Calculated properties

fülöppite Pb3Sb8S15, Sb-121 Moessbauer spectrometry / r2SCAN+rVV10 / mean isomer shift δ with respect to InSb: -5.13 mm/s
Ni3SnSb5 (space group P2/m), Sb-121 Moessbauer spectrometry / r²SCAN / mean isomer shift δ with respect to InSb: -0.76 mm/s
ordered RhSb0.75As0.25 (space group Pm), Sb-121 Moessbauer spectrometry / r²SCAN / mean isomer shift δ with respect to InSb: 0.97 mm/s
CaPd2Sb2 (space group P4/nmm), 121Sb Mössbauer spectrum / r²SCAN / mean isomer shift δ with respect to InSb: 0.29 mm/s
CePdSb2 (space group P4/nmm), Sb-121 Moessbauer spectrometry / r²SCAN / mean isomer shift δ with respect to InSb: -0.13 mm/s
Sr2PtCu3Sb4 (space group P-4m2), Sb-121 Moessbauer spectrometry / r²SCAN / mean isomer shift δ with respect to InSb: 0.21 mm/s
CaLa5Sb6 (space group C2/m), Sb-121 Moessbauer spectrometry / r2SCAN+rVV10 / mean isomer shift δ with respect to InSb: 0.87 mm/s